Calculations on actinium mononitride [P63mc, no. 186] with the RPA on a second structure type (on r2SCAN's orbitals) yield a random phase approximation (RPA) energy difference, rocksalt (RS) minus this structure of -25 meV/atom.